Calculated properties

Au3LaSi2 in #63 by r2SCAN+rVV10 -> net spin moment 0.0 Bohr magnetons per atom